Computed values

- rhombohedral Cd₂LaNaTe₂S₂ in R3̄m, bands: r2scan, direction: fastest, kelvin: 300, field: 100, length: 50: Monte Carlo on r²SCAN's valleys electron mobility parallel to the electric field (Monte Carlo) 170 cm²/(V s)